With r²SCAN+rVV10 with HSE06 band edges, we obtain for P63/mmc Ti(0001) on Pna21 BeSiN2(010), fit 4 (remark: this method failed a lab check: a barrier's change between two metals on one substrate) a Schottky barrier height for electrons of 2.83 eV and a Schottky barrier height for holes of 3.67 eV.